Compound, Symmetry, System, Method, Remark, Result
AgCu2Al, P4mm, -, DFT (LDA), -, density of states within about 0.2 eV of the Fermi level 0.272 states/eV per atom; mean Fermi velocity 10.59 10⁵ m/s
Lu3Ge4, Cmcm, -, DFT (r2SCAN), -, states at the Fermi level per eV per atom of its element (Lu 5d) 0.35; states at the Fermi level per eV per atom of its element (Lu 4f) 0.002; states at the Fermi level per eV per atom of its element (Ge 4s) 0.018; states at the Fermi level per eV per atom of its element (Ge 4p) 0.14
CaY8(110), I4/mmm, 15.0 Å film, r2SCAN+SOC, -, calculated band gap 0.00 eV
Pt3ZrTeSe7, P3m1, at 1 GPa, HSE06+D3(BJ), -, calculated band gap 0.00 eV
C5H6N2O4, C2/c, -, r2SCAN+rVV10, -, bulk modulus 16 GPa
SiSn, P63mc, -, DFT (LDA), -, elastic constant C33 135.8 GPa; elastic constant C44 33.62 GPa; Poisson's ratio (Hill average) 0.241; Vickers hardness (empirical estimate) 6.050 GPa; longitudinal speed of sound in a polycrystal 5.060 km/s; transverse speed of sound in a polycrystal 2.955 km/s
C3H4N6O2, P21/c, -, r2SCAN + SOC, -, valence spin splitting 0.00 meV; valence spin splitting coefficient α 0.00 eV Å; conduction spin splitting 0.00 meV; conduction spin splitting coefficient α 0.00 eV Å
Nb6FeSn, Pm-3, -, DFT (r2SCAN), "metallic, and in good metals electrons carry most of the heat", bulk over shear modulus 2.25; longitudinal sound speed 5.62 km/s; transverse sound speed 2.97 km/s; mean sound speed 3.32 km/s; Debye temperature 379 K; minimum lattice thermal conductivity 0.95 W/(m K)
BaCaGe, Pnma, at 600 K, DFT (r2SCAN), -, frequency below which heat is carried (50%) 28 cm-1; frequency below which heat is carried (90%) 89 cm-1
Pt3Au2Cu, P-3m1, -, DFT-PBEsol, without LO-TO splitting, highest zone-center phonon 245 cm⁻¹
La3Rh2Cu2Si4, Immm, -, DFT (r2SCAN), -, elastic constant (C11) 206 GPa; elastic constant (C12) 74.8 GPa; elastic constant (C13) 66.6 GPa; elastic constant (C22) 175 GPa; elastic constant (C23) 80.4 GPa; elastic constant (C33) 186 GPa
Ba4PtAg, P4/mmm, -, DFT (r2SCAN), -, plasma frequency 2.82 eV; rms Fermi velocity 4.19 ×10⁵ m/s; resistivity times mean free path 27.6 ×10⁻¹⁶ Ω m²; lowest plasma frequency 2.74 eV; highest plasma frequency 2.96 eV; resistivity times mean free path along best axis 24.3 ×10⁻¹⁶ Ω m²
Ca3CuAu6Ge4, Imm2, -, DFT (r2SCAN), -, reflectance (450 nm) 53 %; reflectance (550 nm) 51 %; reflectance (633 nm) 54 %; reflectance (650 nm) 54 %
manganese phosphorus triselenide, R-3, -, r2SCAN+rVV10, -, hole mass (in the ab plane) 1.9 m_e; hole mass (along c) 3.9 m_e
Hf2Cu2Ga3(112), Cmcm, -, DFT (r2SCAN), "on (112), O next to Hf, H to Ga and Hf", barrier to splitting adsorbed H2O in r2SCAN 0.57 eV; energy of H2O's fragments side by side in r2SCAN -2.14 eV; transition-state energy for splitting H2O in r2SCAN -0.548 eV
LiGe2VO6, P21/c, -, r2SCAN+U, -, elastic constant (C11) 196 GPa; elastic constant (C12) 79.4 GPa; elastic constant (C13) 49.6 GPa; elastic constant (C22) 181 GPa; elastic constant (C23) 59.6 GPa; elastic constant (C33) 191 GPa